Simulation summary

| crystal | space group | method | remark | result |
|---|---|---|---|---|
| bcc Ti | - | PBEsol | - | volume of the conventional unit cell (2 atoms) 32.87 Å³ |
| Hf2TiNi2 | Immm | r2SCAN | - | volume of the conventional unit cell (Z = 2) 164.0 Å³ |
| ordered Cs$_{0.5}$Rb$_{0.5}$Au$_3$Se$_2$ | Cm, monoclinic | SevenNet-l3i5 (machine-learned potential) | - | volume of the conventional unit cell (24 atoms) 641.2 Å³ |
| Sb$_2$GaP$_3$ | Immm, orthorhombic | r2SCAN | - | volume of the conventional unit cell (12 atoms) 242.1 Å³ |
| RhPt$_5$B$_3$ | C2/m, monoclinic | r2SCAN | - | volume of the conventional unit cell 473.0 Å³; number of formula units Z 4 |
| Mg$_2$Co$_3$Al$_2$ | I4/mmm, tetragonal | r2SCAN | - | volume of the conventional unit cell 187.3 Å³; number of atoms in the cell 14 |
| cubic BP | - | PET-OMAD-S (machine-learned potential) | - | volume of the conventional unit cell 92.28 Å³; number of formula units Z 4 |
| Hf$_3$NbS$_8$ | I$\bar{4}$2m, tetragonal | SevenNet-l3i5 (machine-learned potential) | - | volume of the conventional unit cell (24 atoms) 488.4 Å³ |
| Hf$_2$SnO$_6$ | Pbcn, orthorhombic | r2SCAN | - | volume of the conventional unit cell 437.0 Å³; number of atoms in the cell 36 |
| NaLiWO$_4$ | I$\bar{4}$, tetragonal | WC | - | volume of the conventional unit cell (Z = 2) 232.5 Å³ |
| quartz (SiO$_2$) | P3$_2$21, trigonal | PBE | - | volume of the conventional unit cell 113.1 Å³; number of formula units Z 3; volume per atom 12.57 Å³ |
| NiCrO$_4$ | Cmcm, orthorhombic | r2SCAN+U | - | volume of the conventional unit cell (Z = 4) 277.2 Å³; volume per atom 11.55 Å³ |
| Ag$_4$BeGe$_2$S$_7$ | Cc, monoclinic | HSE06 | - | volume of the conventional unit cell 1180 Å³; number of atoms in the cell 56 |
| VFeIr2 | Pmmm | r2SCAN | doubtful | volume of the conventional unit cell (4 atoms) 54.15 Å³ |
| HfIrAu | P63/mmc | PBE | - | volume of the conventional unit cell (Z = 2) 107.0 Å³; volume per atom 17.84 Å³ |
| D022 TaPt$_3$ | - | LDA | - | volume of the conventional unit cell (8 atoms) 121.5 Å³ |
| NbWMo$_2$S$_8$ | Cm, monoclinic | GFN1-xTB (tight binding) | - | volume of the conventional unit cell 405.4 Å³; number of formula units Z 2; volume per atom 16.89 Å³ |
| LiVNCl | P$\bar{6}$m2, hexagonal | PET-OMat-S (machine-learned potential) | - | volume of the conventional unit cell (Z = 2) 96.84 Å³; volume per atom 12.11 Å³ |
| GeP2 | Pa-3 | PET-OMAD-S (machine-learned potential) | - | volume of the conventional unit cell 208.6 Å³; number of formula units Z 4 |
| Tl$_2$SnP$_2$S$_6$ | P$\bar{3}$m1, trigonal | r2SCAN+rVV10 | - | volume of the conventional unit cell (11 atoms) 265.2 Å³ |
| Pd2GeSi | P21 | SevenNet-l3i5 (machine-learned potential) | doubtful: it relaxed to a cell whose proportions differ from the given one's by over 8% | volume of the conventional unit cell 122.2 Å³; number of formula units Z 2 |
| CdCaF4 | Cmmm | PET-MAD-S 1.6 (machine-learned potential) | - | volume of the conventional unit cell (Z = 2) 186.5 Å³ |
| AsSBr | P2$_1$/m, monoclinic | rVV10 | - | volume of the conventional unit cell 155.4 Å³; number of atoms in the cell 6 |
| rock-salt NaF | - | r2SCAN | - | volume of the conventional unit cell 95.92 Å³; number of atoms in the cell 8; volume per atom 11.99 Å³ |
| rock-salt RbBr | - | CHGNet 0.3.0 (machine-learned potential) | - | volume of the conventional unit cell (8 atoms) 352.1 Å³ |
| ZrPtGeSi | Pmn2$_1$, orthorhombic | PET-OMat-S (machine-learned potential) | - | volume of the conventional unit cell 139.1 Å³; number of formula units Z 2 |
| Sr$_4$Rh$_2$Au$_2$CN | I4/mmm, tetragonal | r2SCAN | - | volume of the conventional unit cell (20 atoms) 447.6 Å³ |
| Ba$_{16}$Y$_7$PdMo$_8$O$_{48}$ | I4/mmm, tetragonal | r2SCAN+U | - | volume of the conventional unit cell (Z = 2) 2371 Å³ |
| Zr$_8$Mo$_4$CN$_3$ | P$\bar{3}$m1, trigonal | PBEsol | - | volume of the conventional unit cell 250.3 Å³; number of atoms in the cell 16; volume per atom 15.64 Å³ |
| TiV$_4$Si$_3$ | I4/mcm, tetragonal | MACE-MPA-0 (machine-learned potential) | - | volume of the conventional unit cell (Z = 4) 429.2 Å³ |
| NaGaAs | C2/m, monoclinic | HSE06 | - | volume of the conventional unit cell (12 atoms) 281.1 Å³ |
| Y$_6$Cu$_5$Au | Cmmm, orthorhombic | r2SCAN | - | volume of the conventional unit cell 508.8 Å³; number of atoms in the cell 24 |